First-principles data

At the r2SCAN+U level, Sr₃ScV₂O₉ (space group P3̄m1) shows a quadrupole coupling size (V) of 2.13 MHz and a highest NQR line (V) of 0.454 MHz.

According to r2SCAN with HSE06 band edges, the N_{O} defect in SnGeO₄ (space group I4₁md) (8b site (0, 0.19, 0.73)) has a transition level above valence band (+1/0) of 0.15 eV, a transition level below conduction band (+1/0) of 2.91 eV, a transition level above valence band (0/-1) of 2.29 eV and a transition level below conduction band (0/-1) of 0.77 eV.

At the DFT-r2SCAN level, ScMnPd₆ (space group P4/mmm) shows a resistivity times mean free path along worst axis of 16.8 ×10⁻¹⁶ Ω m².

At the r2SCAN+rVV10 with HSE06 band edges level, the hexagonal CdS (112̄0)/monoclinic ScNbO₄ (010) heterojunction shows a valence offset (film less substrate) of 1.61 eV and a conduction offset (film less substrate) of -1.33 eV.